r2SCAN predicts that Ca11Zn4In9 in #65 has a states at the Fermi level of 0.44 per eV per atom.
rVV10 gives HfPtS2Se2 in #164 a formation energy of -1.01 eV/atom.
r2SCAN predicts that CsRbGa2H8 in R-3m has a hole mass (in the ab plane) of 3.3 m_e and a hole mass (along c) of 3.5 m_e.
r2SCAN predicts that Ca2NiAl4Ge2 in #139 has a field gradient Vzz (Ca) of 0.99 ×10²¹ V/m², a field gradient's asymmetry (Ca) of 0.00, a quadrupole coupling size (Ca) of 0.976 MHz, a highest NQR line (Ca) of 0.209 MHz, a field gradient Vzz (Ni) of -0.03 ×10²¹ V/m² and a field gradient Vzz (Al) of 3.09 ×10²¹ V/m².